Simulation summary

r²SCAN+rVV10 gives C8H9F8N4NiP (P4/nmm) a formation energy of -0.9 eV/atom.

r²SCAN predicts that double perovskite Sr₂CeIrO₆ has a formation energy of -2.6 eV/atom.

r²SCAN gives Sr₄SnN₄ (P-1, no. 2) a formation energy of -0.7 eV/atom.

r²SCAN predicts that Au₂GaSb (R3m, no. 160) has a formation energy of -0.1 eV/atom.